{"compound": "wurtzite-derived orthorhombic zinc tin nitride", "space_group": "Pna2_1, #33", "method": "HSE06", "electron Fermi-surface complexity factor calculated with the HSE06 hybrid functional": 0.9, "HSE06 conduction-band effective mass in the light-mass direction [m0]": 0.12, "largest principal electron effective mass (HSE06) [m0]": 0.14, "min[E_CB2(k) − E_CB1(k)] for k near the CBM (HSE06) [eV]": 2.73, "assured Nv*K* for electrons (HSE06)": 0.9, "assured electron DOS mass mde calculated with the HSE06 hybrid functional [m0]": 0.12}
{"compound": "SrAs2S4", "space_group": "P1, #1", "method": "HSE06", "electron Fermi-surface complexity factor calculated with the HSE06 hybrid functional": 3.3, "HSE06 conduction-band effective mass in the light-mass direction [m0]": 0.16, "largest principal electron effective mass (HSE06) [m0]": 1.91, "min[E_CB2(k) − E_CB1(k)] for k near the CBM (HSE06) [eV]": 0.50, "assured Nv*K* for electrons (HSE06)": 3.3, "assured electron DOS mass mde calculated with the HSE06 hybrid functional [m0]": 0.87}
{"compound": "Ba4Ga6O13", "space_group": "Iba2", "method": "HSE06", "electron Fermi-surface complexity factor calculated with the HSE06 hybrid functional": 1, "HSE06 conduction-band effective mass in the light-mass direction [m0]": 0.39, "largest principal electron effective mass (HSE06) [m0]": 0.42, "min[E_CB2(k) − E_CB1(k)] for k near the CBM (HSE06) [eV]": 1.28, "assured Nv*K* for electrons (HSE06)": 1, "assured electron DOS mass mde calculated with the HSE06 hybrid functional [m0]": 0.39}
{"compound": "In5Se5Br", "space_group": "Pmn2_1, #31", "method": "HSE06", "electron Fermi-surface complexity factor calculated with the HSE06 hybrid functional": 2.5, "HSE06 conduction-band effective mass in the light-mass direction [m0]": 0.30, "largest principal electron effective mass (HSE06) [m0]": 0.72, "min[E_CB2(k) − E_CB1(k)] for k near the CBM (HSE06) [eV]": 0.00, "assured Nv*K* for electrons (HSE06)": 2.5, "assured electron DOS mass mde calculated with the HSE06 hybrid functional [m0]": 0.87}